## Nb4B3C2 (space group Cmcm)
DFT-r2SCAN results
mean net atomic charge of Nb from Bader analysis: 1.55 e
mean net atomic charge of B from Bader analysis: -0.83 e
mean net atomic charge of C from Bader analysis: -1.86 e

## LaYAl₂ (space group Imm2, No. 44)
DFT-r2SCAN results
mean net atomic charge of La from Bader analysis: 0.94 e
mean net atomic charge of Y from Bader analysis: 1.31 e
mean net atomic charge of Al from Bader analysis: -1.13 e

## Na₃Ni(CO₃)(PO₄) (space group P2₁/m, No. 11)
r²SCAN+U results
mean net atomic charge of Na from Bader analysis: 0.89 e
mean net atomic charge of Ni from Bader analysis: 1.39 e
mean net atomic charge of C from Bader analysis: 2.34 e
mean net atomic charge of P from Bader analysis: 3.87 e
mean net atomic charge of O from Bader analysis: -1.47 e

## Cs3NbOS3 (space group R3m)
r²SCAN+rVV10 results
mean net atomic charge of Cs from Bader analysis: 0.82 e
mean net atomic charge of Nb from Bader analysis: 2.15 e
mean net atomic charge of O from Bader analysis: -1.14 e
mean net atomic charge of S from Bader analysis: -1.16 e